ZnGa2TeSe3 (P1, #1) | r2SCAN+rVV10 and r2SCAN | electron Fröhlich coupling constant 0.345 | electron polaron binding energy 9.8 meV | m*_pol (electron) 0.17 m_e | hole polaron coupling constant (Froehlich alpha) 0.642 | polaronic binding energy of a hole 18 meV | average longitudinal optical (LO) phonon energy 28 meV